Calculated properties

Within BEEF-vdW, Ti3AlP in Cmcm is found to have a volume of the conventional unit cell (Z = 4) of 336.5 Å³. Within PBE, L10 NiFe in P4/mmm is found to have a unit cell volume (Z = 1) of 22.62 Å³ and a volume per atom of 11.31 Å³. Within PBE, Sr₄ScNbO₈ in C2/m is found to have a cell volume (28 atoms) of 419.5 Å³ and a volume per atom of 14.98 Å³. HfMoN₂ in P312 was studied in r²SCAN, where its cell volume equals 130.9 Å³ and its number of formula units Z equals 3. Pt5AgSe in P4/mmm was studied in HISS, where its unit-cell volume (Z = 1) equals 112.9 Å³. Within r²SCAN, TlNpO3 in Pm-3m is found to have a unit cell volume of 79.95 Å³ and a number of formula units Z of 1. Sn3Ge3Pb2 in R3m was studied in SOGGA11, where its cell volume (hexagonal axes, 24 atoms) equals 764.2 Å³. KMgBe2F8 in P-1 was studied in r²SCAN, where its volume of the unit cell equals 146.6 Å³, its number of atoms in the cell equals 12 and its volume per atom equals 12.22 Å³. LaGaO₂ in P4/nmm was studied in r²SCAN, where its volume of the unit cell equals 137.4 Å³ and its number of formula units Z equals 2. Within r²SCAN, CsInCl₃ in R3̄ is found to have a unit-cell volume (hexagonal axes) of 998.9 Å³, a number of formula units Z of 6 and a volume per atom of 33.30 Å³. Within r²SCAN, Au₆ZnGa₂ in C2/m is found to have a cell volume of 338.8 Å³ and a number of formula units Z of 2. Within r²SCAN, MoNb₂N₃ in P3̄m1 is found to have a cell volume (Z = 1) of 63.26 Å³ and a volume per atom of 10.54 Å³. Within rVV10, W6SeS3 in Amm2 is found to have a cell volume of 352.4 Å³, a number of formula units Z of 2 and a volume per atom of 17.62 Å³. Within PET-OMat-S (machine-learned potential), Ir₂Pd₄Ge₂Si in Pm is found to have a cell volume V of 136.7 Å³ and a number of atoms in the cell of 9. Rh₂PtCu₃ in Pm was studied in PBEsol, where its cell volume equals 76.86 Å³, its number of formula units Z equals 1 and its volume per atom equals 12.81 Å³. Within r²SCAN, Ba2Pd(AsO4)2 in C2/m is found to have a cell volume V of 456.6 Å³ and a number of formula units Z of 2. Within PET-OMAD-S (machine-learned potential), Ca3VN3 in Cmcm is found to have a unit cell volume of 433.7 Å³ and a number of atoms in the cell of 28. lanthanum oxyorthosilicate in I4₁/amd was studied in mBEEF, where its volume of the conventional unit cell equals 541.7 Å³ and its number of atoms in the cell equals 32. Within r²SCAN-L, BaSrW2O8 in I-4m2 is found to have a unit cell volume (24 atoms) of 435.9 Å³ and a volume per atom of 18.16 Å³. Within PET-OMat-S (machine-learned potential), KInCl₂ in R3̄m is found to have a volume of the unit cell (hexagonal axes) of 512.9 Å³, a number of formula units Z of 3 and a volume per atom of 42.74 Å³. Within r²SCAN, KInCr2O8 in R-3 is found to have a unit-cell volume (hexagonal axes, 36 atoms) of 515.5 Å³. Within r²SCAN+U+rVV10, CsMnWBr₆ in Pmma is found to have a volume of the conventional unit cell of 626.8 Å³ and a number of formula units Z of 2. massicot (lead(II) oxide) was studied in optB86b-vdW, where its conventional cell volume equals 156.2 Å³ and its number of formula units Z equals 4. NbTi₃Al₄ in P4/mmm was studied in PBEsol, where its cell volume V (Z = 1) equals 127.1 Å³.